* thallium samarium tungsten oxide (TlSmW2O8) (C2/c): r2SCAN rms displacement along one axis at 0 K (Tl) 0.042 Å, rms displacement along one axis at 0 K (Sm) 0.031 Å, rms displacement along one axis at 0 K (W) 0.028 Å, rms displacement along one axis at 0 K (O) 0.057 Å
* β-K2SO4-type barium orthosilicate: r2SCAN rms displacement along one axis at 0 K (Ba) 0.038 Å, rms displacement along one axis at 0 K (Si) 0.042 Å, rms displacement along one axis at 0 K (O) 0.065 Å
* Ru2O3F3 (R-3): r2SCAN rms displacement along one axis at 0 K (Ru) 0.031 Å, rms displacement along one axis at 0 K (O) 0.058 Å, rms displacement along one axis at 0 K (F) 0.061 Å
* GaSbO4 (gallium antimonate) (I41md): r2SCAN rms displacement along one axis at 0 K (Ga) 0.035 Å, rms displacement along one axis at 0 K (Sb) 0.027 Å, rms displacement along one axis at 0 K (O) 0.052 Å
* TiSe3 (P21/m): r2SCAN+rVV10 rms displacement along one axis at 0 K (Ti) 0.043 Å, rms displacement along one axis at 0 K (Se) 0.044 Å
* KLuS2 (potassium lutetium sulfide) (R-3m): r2SCAN rms displacement along one axis at 0 K (K) 0.060 Å, rms displacement along one axis at 0 K (Lu) 0.034 Å, rms displacement along one axis at 0 K (S) 0.051 Å
* cesium thallium oxide (CsTlO2) (R-3m): r2SCAN rms displacement along one axis at 0 K (Cs) 0.042 Å, rms displacement along one axis at 0 K (Tl) 0.032 Å, rms displacement along one axis at 0 K (O) 0.063 Å
* Ti3Ni4Bi4 intermetallic (I-42m): r2SCAN rms displacement along one axis at 0 K (Ti) 0.042 Å, rms displacement along one axis at 0 K (Ni) 0.041 Å, rms displacement along one axis at 0 K (Bi) 0.030 Å
* ZnMnP2O7 (P21/c): r2SCAN+U rms displacement along one axis at 0 K (Zn) 0.043 Å, rms displacement along one axis at 0 K (Mn) 0.044 Å, rms displacement along one axis at 0 K (P) 0.039 Å, rms displacement along one axis at 0 K (O) 0.058 Å
* barium calcium phosphide (BaCa2P2) (P-3m1): r2SCAN+rVV10 rms displacement along one axis at 0 K (Ba) 0.042 Å, rms displacement along one axis at 0 K (Ca) 0.053 Å, rms displacement along one axis at 0 K (P) 0.055 Å
* Ba2U2O7 (Imma): r2SCAN+U rms displacement along one axis at 0 K (Ba) 0.040 Å, rms displacement along one axis at 0 K (U) 0.026 Å, rms displacement along one axis at 0 K (O) 0.063 Å
* yttrium nitride (Y6N5) (C2/m): r2SCAN rms displacement along one axis at 0 K (Y) 0.034 Å, rms displacement along one axis at 0 K (N) 0.057 Å